Simulation summary

At the r²SCAN level, the (010) surface of FeCo2B [Pnma] (ending in FeB over Co) shows a work function of 4.31 eV.

At the SevenNet-l3i5 (machine-learned potential) level, Mn4Pt2LiCu [No. 21] shows a volume of 13.4 Å³ per atom.

According to PET-OMat-S (machine-learned potential), AgHgBi2As2 [Pm] has a lowest optical phonon at the zone centre (negative if imaginary) of 35.65 cm⁻¹.

According to PET-OMAD-S (machine-learned potential), Ga4PAs2Bi [No. 38] has a lowest optical phonon at the zone centre (negative if imaginary) of 27.50 cm⁻¹, a mean lattice thermal conductivity at 300 K of 6.841 W/(m K) and a mean lattice thermal conductivity at 300 K with a single isotope of each element of 6.905 W/(m K).